r²SCAN predicts that Cu1 La1 O1 P1 (space group P4/nmm, no. 129) has a volume of the conventional unit cell of 136.6 Å³, a number of formula units Z of 2 and a volume per atom of 17.07 Å³.
PBE gives SnGe2SiO8 (space group Pmmm) a volume of the conventional unit cell of 120.5 Å³ and a number of formula units Z of 1.
r2SCAN+rVV10 predicts that Mg2Zn2S3Te (space group Cm) has a volume of the conventional unit cell (16 atoms) of 368.5 Å³.
r²SCAN gives Rh2 Sc1 Zn3 (space group P-3m1, no. 164) a volume of the conventional unit cell of 87.48 Å³ and a number of formula units Z of 1.
PBEsol gives In (space group Im-3m, no. 229) a volume of the conventional unit cell (2 atoms) of 51.04 Å³ and a volume per atom of 25.52 Å³.
r²SCAN gives Cd3 Mg3 Rh2 (space group R3m, no. 160) a volume of the conventional unit cell (hexagonal axes, 24 atoms) of 415.2 Å³ and a volume per atom of 17.30 Å³.
r2SCAN+D3(BJ)-ATM gives TiBC (space group P63/mmc) a volume of the conventional unit cell (Z = 2) of 48.26 Å³ and a volume per atom of 8.044 Å³.
GFN1-xTB (tight binding) gives zinc-blende SnGe a volume of the conventional unit cell of 226.3 Å³ and a number of formula units Z of 4.
r²SCAN gives Cs3WO8 (space group I-42m) a volume of the conventional unit cell (Z = 2) of 459.4 Å³.
r²SCAN gives Hf1 O6 Sn2 Ti1 (space group I4mm, no. 107) a volume of the conventional unit cell of 273.9 Å³, a number of atoms in the cell of 20 and a volume per atom of 13.70 Å³.
LDA gives alpha-Ta2C (space group P-3m1) a volume of the conventional unit cell (Z = 1) of 40.10 Å³.
r2SCAN+rVV10 predicts that C12H28N12O2 (space group P-1, no. 2) has a volume of the conventional unit cell of 435.2 Å³ and a number of atoms in the cell of 54.
PBE gives B2 Co3 Sc1 (space group P6/mmm, no. 191) a volume of the conventional unit cell of 61.44 Å³, a number of atoms in the cell of 6 and a volume per atom of 10.24 Å³.
r2SCAN+D3(BJ) gives O3 Ti1 Zn1 (space group P-1, no. 2) a volume of the conventional unit cell of 138.2 Å³ and a number of atoms in the cell of 10.
r²SCAN predicts that Ca1 K4 Np3 O12 (space group Im-3m, no. 229) has a volume of the conventional unit cell (Z = 2) of 621.6 Å³.
PET-OMat-S (machine-learned potential) gives δ-WC a volume of the conventional unit cell of 21.16 Å³ and a number of formula units Z of 1.